Simulation summary

* ZnSrAsF (P4/nmm, #129): r²SCAN + spin-orbit coupling (remark: The undoped crystal's own electrons and holes change the coefficient by 10 μV/K or more up to 10¹⁸ per cm³ at 900 K, and the second set's often at heavier doping and lower temperature too. Those values hang on the gap, and on giving electrons and holes the same relaxation time. r2SCAN usually makes a gap too narrow. HSE06 gives these bands a gap of 1.42 eV) 600 K conductivity-to-relaxation-time ratio (undoped) 0.00052 ×10¹⁸ per Ω m s, 900 K conductivity-to-relaxation-time ratio (undoped) 0.023 ×10¹⁸ per Ω m s
* chalcopyrite CdGeP<sub>2</sub>: r²SCAN + spin-orbit coupling intrinsic σ/τ along the a axis at 900 K 0.0018 ×10¹⁸ per Ω m s, undoped electrical conductivity over relaxation time along the c axis at 900 K 0.0020 ×10¹⁸ per Ω m s